| Formula | Symmetry | Theory | Remark | Unit cell volume (hexagonal axes) [Å³] | Number of formula units Z | Volume per atom [Å³] |
|---|---|---|---|---|---|---|
| MnIr2In4 | No. 166 | MACE-MPA-0 (machine-learned potential) | not the ground state | 406.5 | 3 | 19.36 |